When Li5OsO5 [C2/m] is calculated with HSE06, the computed smallest valence-to-conduction band separation at the same k-point is 2.73 eV.

We ran r2SCAN on Ca6SnO8 [Fm-3m] and found that its Ca phonon band center is 234 cm⁻¹, its Sn phonon band center is 208 cm⁻¹ and its O phonon band center is 381 cm⁻¹.

We ran HSE06 on a C-for-O substitution in Li$_{2}$HfO$_{3}$ (lithium hafnate) [C2/c] (Wyckoff position 8f (0.23, 0.42, 0.51)) (remark: further charges may be stable) and found that its E(4+/0) - E$_{VBM}$ is 2.88 eV, its E$_{CBM}$ - E(4+/0) is 3.14 eV, its E(0/1-) - E$_{VBM}$ is 3.37 eV, its E$_{CBM}$ - E(0/1-) is 2.65 eV, its E(1-/2-) - E$_{VBM}$ is 3.63 eV and its E$_{CBM}$ - E(1-/2-) is 2.39 eV.

We ran r2SCAN+rVV10 on AgPuSe2 [P-421m] and found that its Pu magnetic moment is 4.82 μB and its Se magnetic moment is -0.07 μB.

We ran LDA on V2Ir3Zn [P4/mmm] (at 3 GPa) and found that its DOS within ~0.2 eV of E$_{F}$ is 0.885 states/eV per atom.

When electrons in the conduction band of In$_{5}$SnSb$_{3}$Te [P1] is calculated with r2SCAN with spin–orbit coupling (remark: The undoped crystal's own electrons and holes change the coefficient by 10 μV/K or more up to 10¹⁸ per cm³ at 600 K and up to 10¹⁹ at 900 K, and the second set's often at heavier doping and lower temperature too. Those values hang on the gap, and on giving electrons and holes the same relaxation time. r2SCAN usually makes a gap too narrow. HSE06 gives these bands a gap of 0.12 eV), the peak thermoelectric power factor per relaxation time at 300 K is 0.75 ×10¹⁰ W/(m K² s), the peak thermoelectric power factor per relaxation time at 600 K is 7.6 ×10¹⁰ W/(m K² s) and the peak thermoelectric power factor per relaxation time at 900 K is 23 ×10¹⁰ W/(m K² s).

When MnFe4PdNi2 [Pmmm] is calculated with PBEsol+DMFT, the long-time d-shell moment in the paramagnet (maximum over sites) is 3.158 μB and the largest unscreened (instantaneous) d-shell local moment is 3.428 μB.

We ran r2SCAN+rVV10 with HSE06 band edges on a S-on-Hg antisite defect in MgHg$_{2}$S$_{3}$ [Imm2] (Δμ at the growth limit of lowest defect ΔH$_{f}$) (remark: further charges may be stable) and found that its defect formation enthalpy with the Fermi energy at midgap is 1.89 eV.